Computed values

- Bi2 S1 Se1 Te1 [No. 6]: rev-vdW-DF2 unit cell volume (Z = 2) 300.3 Å³
- Al1 F5 Ge1 [No. 4]: r²SCAN unit cell volume (14 atoms) 176.1 Å³
- Lu2InN3 [Immm]: SevenNet-0+D3(BJ) (machine-learned potential) unit cell volume (12 atoms) 156.5 Å³, volume per atom 13.04 Å³
- Mg1 O4 Ta2 [No. 58]: r²SCAN unit cell volume 155.3 Å³, number of formula units Z 2, volume per atom 11.09 Å³
- Al3GaP4 [P-43m]: GGA-PBE unit cell volume (8 atoms) 167.0 Å³
- Cs2 Hg1 K2 S2 [No. 156]: r²SCAN+rVV10 unit cell volume (Z = 1) 283.0 Å³
- Cu3AuTe2 [I4132]: r²SCAN+rVV10 unit cell volume 911.0 Å³, number of formula units Z 8
- K5AuO2Se [P4/mmm]: MACE-MPA-0+D3(BJ) (machine-learned potential) unit cell volume (9 atoms) 248.1 Å³
- As2 C1 Zn1 [No. 166]: LAK unit cell volume (hexagonal axes) 271.1 Å³, number of atoms in the cell 12
- In1 Mg1 Sc2 [No. 123]: r²SCAN unit cell volume 89.86 Å³, number of formula units Z 1, volume per atom 22.46 Å³
- Ca2 S3 Se1 Zn2 [No. 6]: PET-OMat-S (machine-learned potential) unit cell volume 201.1 Å³, number of formula units Z 1, volume per atom 25.14 Å³
- Ga2InBN4 [Cm]: MACE-MPA-0 (machine-learned potential) unit cell volume 176.7 Å³, number of atoms in the cell 16